Calculated properties

When the Tc-Ni compound TcNi (P4/mmm, No. 123) is calculated with AM05, the conventional cell volume is 24.11 Å³ and the number of atoms in the cell is 2. We ran r²SCAN+rVV10 on the cobalt iron oxide CoFeO₃ (R-3, No. 148) and found that its conventional cell volume (hexagonal axes) is 276.9 Å³ and its number of formula units Z is 6. We ran r²SCAN+rVV10 on the manganese beryllium antimonide MnBe₂Sb (P3m1, No. 156) and found that its conventional cell volume (8 atoms) is 127.8 Å³. When CaSnO3 (R-3) is calculated with rigid-ion Morse (force field), the conventional cell volume (hexagonal axes) is 401.2 Å³, the number of formula units Z is 6 and the volume per atom is 13.37 Å³. We ran TPSS on the Ti-Au-In compound Ti₃AuIn₂ (P4/mmm, No. 123) and found that its conventional cell volume (6 atoms) is 108.4 Å³. We ran r2SCAN on the Ca-Mg-Cu compound CaMgCu (Pbcm, No. 57) and found that its conventional cell volume (Z = 4) is 275.7 Å³. When wurtzite SiGe (P6₃mc, No. 186) is calculated with PBEsol, the conventional cell volume is 85.67 Å³ and the number of formula units Z is 2. We ran r²SCAN+rVV10 on Pd2Pb2Ge (Cmc21) and found that its conventional cell volume is 423.4 Å³ and its number of formula units Z is 4. We ran PET-MAD-S 1.6 (machine-learned potential) on Zn2SnSiSbP3 (P1) and found that its conventional cell volume (8 atoms) is 181.1 Å³ and its volume per atom is 22.64 Å³. We ran r²SCANh on titanium(IV) oxide (Cmce, No. 64) and found that its conventional cell volume (72 atoms) is 982.1 Å³. We ran PET-OMat-S (machine-learned potential) on B2 RuNb (Pm-3m, No. 221) and found that its conventional cell volume (2 atoms) is 32.12 Å³. When the cesium copper gold phosphide Cs₄CuAuP₂ (C2/m, No. 12) is calculated with r²SCAN+rVV10, the conventional cell volume (Z = 2) is 522.6 Å³ and the volume per atom is 32.66 Å³. When U₄CN₃ (R-3m, No. 166) is calculated with r2SCAN, the conventional cell volume (hexagonal axes) is 362.2 Å³ and the number of formula units Z is 3. We ran r²SCAN+rVV10 on Ba2PtTe (Fm-3m) and found that its conventional cell volume is 519.7 Å³, its number of atoms in the cell is 16 and its volume per atom is 32.48 Å³. When Sn₅SiGe₆ (P31m, No. 157) is calculated with PBE, the conventional cell volume is 344.2 Å³ and the number of formula units Z is 1. We ran r2SCAN on the tantalum aluminum germanide Ta₄AlGe (P4/mcc, No. 124) and found that its conventional cell volume is 202.8 Å³ and its number of formula units Z is 2. When Zr2GaN (R-3m) is calculated with r²SCAN+D3(BJ)-ATM, the conventional cell volume (hexagonal axes) is 191.0 Å³ and the number of formula units Z is 3. We ran rev-vdW-DF2 on TiMnSe₂Br₂ (Pmm2, No. 25) and found that its conventional cell volume is 142.3 Å³ and its number of atoms in the cell is 6. We ran PET-OMat-S (machine-learned potential) on the Hf-Al compound HfAl₇ (Fm-3m, No. 225) and found that its conventional cell volume is 548.2 Å³, its number of atoms in the cell is 32 and its volume per atom is 17.13 Å³. When the barium gold selenide BaAu₂Se₂ (I4/mmm, No. 139) is calculated with WC, the conventional cell volume is 240.5 Å³, the number of formula units Z is 2 and the volume per atom is 24.05 Å³. When caesium auride oxide (Pm-3m, No. 221) is calculated with BLYP+D3(BJ), the conventional cell volume (Z = 1) is 185.9 Å³. When the tungsten titanium tin sulfide W₂TiSnS₈ (C2/m, No. 12) is calculated with PBEsol, the conventional cell volume (Z = 2) is 478.3 Å³. We ran PBE on the Ti-Sn compound TiSn (P-3m1, No. 164) and found that its conventional cell volume is 97.75 Å³ and its number of atoms in the cell is 4. We ran r2SCAN on Cu2MgZrO4 (P2/m) and found that its conventional cell volume is 101.0 Å³, its number of formula units Z is 1 and its volume per atom is 12.62 Å³.